DFT results

crystal & space group & system & functional & remark & result \\
\hline
monoclinic HfO2 & - & Lu–Si defect pair (Lu_Hf–Si_Hf) & HSE06 & the host may rearrange around Lu_Hf–Si_Hf(+1) & binding energy Eb for Lu_Hf[0] + Si_Hf[+1] -> (Lu_Hf–Si_Hf)[+1] (positive if bound) 0.61 eV \\
BiGaTeO6 & P312, No. 149 & for T = 300 K & r2SCAN & - & intragrain lattice thermal conductivity along a for a grain size of 100 nm 4.3 W/(m K); b-axis lattice thermal conductivity of a single 100 nm grain 4.3 W/(m K); lattice thermal conductivity along the c axis within a single 100 nm grain 3.5 W/(m K) \\
Ca2Bi2O5 & P21/c & holes & r2SCAN+SOC & - & maximum S²σ/τ at 300 K 11 ×10¹⁰ W/(m K² s); maximum S²σ/τ at 600 K 25 ×10¹⁰ W/(m K² s); maximum S²σ/τ at 900 K 37 ×10¹⁰ W/(m K² s) \\
Sr4Fe3InO12 & Im-3m, No. 229 & - & r2SCAN+U & - & DOS(EF) 0.088 per eV per atom \\
Ba2Fe2As2N & C2/m, No. 12 & - & r2SCAN & - & valence-band hole effective mass at an angle of 3° to the reciprocal axis a* 2.4 m0; hole effective mass along b 3.7 m0; m* of holes at 3° from the c-axis 4.9 m0 \\
Th4GeAs3 & Pm-3m & - & r2SCAN & - & formation energy -1.45 eV/atom \\
CePd2Si2 & I4/mmm & - & r2SCAN & - & G-modulus 60 GPa; Young's modulus (Y) 155 GPa \\
CaHfO3 & R-3, No. 148 & - & HSE06 & - & theoretical Eg^dir 6.74 eV; theoretical energy gap including spin-orbit interaction 6.66 eV \\
Y2ScInN4 & Pmmm, No. 47 & - & DD-r2SCANH & - & theoretical Eg^dir 1.834 eV \\
SnSe2 & I-42d & - & r2SCAN+rVV10 and r2SCAN & - & highest thickness-shear piezoelectric coupling K² 0.8 %; highest transverse thin-film piezoelectric coefficient e31,f 0.19 C/m²; max. energy harvesting FoM 0.33 GPa \\
Fe4Rh & I4/m & - & PET-OMat-S (machine-learned potential) & - & G_Hill 79.35 GPa; E_Hill 203.2 GPa; elastic tensor component C11 255.2 GPa; elastic tensor component C12 87.14 GPa; elastic tensor component C13 119.0 GPa; elastic tensor component C33 226.5 GPa \\
Rb3AuI2 & Immm & - & HSE03 & - & V/N 49.8 Å3/atom \\
LaTaSe4 & Cmc2_1, No. 36 & - & MACE-MPA-0 (machine-learned potential) & - & lowest optical-branch frequency at the BZ center (negative for an imaginary mode) 26.06 cm-1 \\
Ba5Si2N6 & P212121 & (001) surface, ending in Ba over BaN & r2SCAN & The ionisation energy lies outside the usual range, so it may be wrong & energy of filled surface states above the top of the valence band 0.17 eV; depth of empty surface states below the conduction band minimum 1.40 eV; mean in-plane tensile surface stress 0.8 N/m \\
Y6RuI10 & P-1, No. 2 & (001) face, terminated by I over I and I, from the bulk band edges & HSE06 & - & surface ionization energy 4.31 eV \\
Rh3PtSn4 & Pm, No. 6 & - & r2SCAN & - & imaginary part of the dielectric constant due to interband transitions at 3 eV 11; imaginary part of the dielectric constant due to interband transitions at 5 eV 11 \\